trigonal Fe2LiKBr8 (P-3) by r²SCAN+U+rVV10 → total spin moment 0.00 μB per formula unit
triclinic WNbI2Cl4 (P-1) by r²SCAN+U+rVV10 → net magnetic moment 0.00 μB per formula unit
tetragonal Ag2La4N (I4/mmm) by DFT-r2SCAN → magnetic moment 0.37 μB per formula unit
triclinic Rb2PdAu2C4N4 (P-1) by DFT-HSE06 → magnetic moment 0.00 μB per formula unit
orthorhombic VCaGe2O7 (Ama2) by PBE+U (remark: another spin order may be lower) → magnetic moment per formula unit 1.00 μB
hexagonal FeSi (P6/mmm) by DFT-HSE06 (remark: other calculations of this phase find no net moment) → net magnetic moment 2.19 μB/formula unit
monoclinic V3Sr2O8 (C2/m) by DFT-HSE06 → magnetic moment per formula unit 3.00 μB
RuCo2Ni (Cm) by DFT (LDA) (remark: another spin order may be lower) → net magnetic moment 2.27 μB/formula unit
orthorhombic Cu5Y3 (Cmcm) by DFT-r2SCAN → magnetic moment per formula unit 0.00 μB
triclinic Nb3S5 (P1) by r²SCAN+rVV10 → magnetic moment 0.00 μB per formula unit
1T-CrTe2 (P-3m1) by PBE+U (remark: in its own antiferromagnetic order) → net magnetic moment 0.00 μB/formula unit
orthorhombic Hf2N (Pnnm) by DFT-r2SCAN → total spin moment per formula unit 0.00 μB
orthorhombic HfSrS3 (Cmcm) by r²SCAN+rVV10 → total magnetic moment 0.00 μB/formula unit
orthorhombic AlInBaSi (Pmc2_1) by DFT-r2SCAN → total magnetic moment 0.00 μB per formula unit
Sr3MnSi2O8 (P-3m1) by r²SCAN+U → net magnetic moment 0.00 μB/formula unit
orthorhombic La2SiO4Te (Pbcm) by DFT-r2SCAN → total spin moment per formula unit 0.00 μB
monoclinic MnYBO5 (P2_1/c) by r²SCAN+U → magnetic moment 0.00 μB/formula unit
orthorhombic Al2AgCo6 (Fmmm) by DFT-PBEsol (remark: another spin order may be lower) → magnetic moment 7.47 μB/formula unit
Ru2Co4Ag (R3m) by DFT-r2SCAN (remark: another spin order may be lower) → total magnetic moment 9.02 μB/formula unit
orthorhombic NiCr3Sb4 (Fmm2) by DFT-r2SCAN → magnetic moment 0.00 μB per formula unit
rhombohedral Ni3Mn (R-3m) by AM05 → magnetic moment per formula unit 4.78 μB
cubic Pt7Mg (Fm-3m) by DFT-r2SCAN → magnetic moment per formula unit 0.00 μB
hexagonal Pt3Ac2Si (P6/mmm) by DFT-r2SCAN → net moment per formula unit 0.00 μB
monoclinic RhCs4O4 (C2/m) by DFT (LDA) (remark: another spin order may be lower) → net magnetic moment 3.00 μB per formula unit